Calculated properties

crystal & symmetry & functional & result \\
\hline
La2NiPt3Zn4 & P-4m2 & r2SCAN & energy above hull 55 meV/atom; cohesive energy 4.29 eV/atom; states at Fermi level 0.42 per eV per atom; unenhanced Sommerfeld coefficient 10.0 mJ/(mol K²); density 10.49 g/cm³; formation energy with spin-orbit coupling -0.732 eV/atom \\
Zr4AlC3 & No. 194 & r2SCAN & energy above hull 16 meV/atom; cohesive energy 7.04 eV/atom; states at Fermi level 0.18 per eV per atom; unenhanced Sommerfeld coefficient 3.44 mJ/(mol K²); density 5.81 g/cm³ \\
TiWZn & No. 129 & r2SCAN & energy above hull 135 meV/atom; cohesive energy 4.77 eV/atom; states at Fermi level 0.68 per eV per atom; unenhanced Sommerfeld coefficient 4.80 mJ/(mol K²); density 10.49 g/cm³; formation energy with spin-orbit coupling -0.052 eV/atom \\
K2NaCu2Cl6 & No. 12 & r2SCAN+rVV10 & energy above hull 56 meV/atom; cohesive energy 3.26 eV/atom; states at Fermi level 0.52 per eV per atom; unenhanced Sommerfeld coefficient 13.5 mJ/(mol K²); density 2.58 g/cm³ \\
Y4ZrZn5 & No. 123 & r2SCAN & energy above hull 17 meV/atom; cohesive energy 3.31 eV/atom; states at Fermi level 0.76 per eV per atom; unenhanced Sommerfeld coefficient 17.9 mJ/(mol K²); density 5.91 g/cm³ \\
Y10Ge3Se7 & No. 12 & r2SCAN & energy above hull 0.0 meV/atom; cohesive energy 5.37 eV/atom; states at Fermi level 0.32 per eV per atom; unenhanced Sommerfeld coefficient 15.2 mJ/(mol K²); density 5.62 g/cm³ \\
Pd3AgSe & Pa-3 & r2SCAN & energy above hull 4 meV/atom; cohesive energy 3.73 eV/atom; states at Fermi level 0.28 per eV per atom; unenhanced Sommerfeld coefficient 3.25 mJ/(mol K²); density 10.22 g/cm³ \\
CaCuGe & No. 187 & r2SCAN & energy above hull 21 meV/atom; cohesive energy 3.78 eV/atom; states at Fermi level 0.36 per eV per atom; unenhanced Sommerfeld coefficient 2.52 mJ/(mol K²); density 4.90 g/cm³ \\